Calculated properties

We ran r²SCAN+rVV10 on CoC6O2N6H8 (C2/m) and found that its site moments (Co) is 2.59 μB.
When LiUNpSe4 (Imma) is calculated with r²SCAN+rVV10, the site moments (U) is 2.12 μB and the site moments (Np) is 3.63 μB.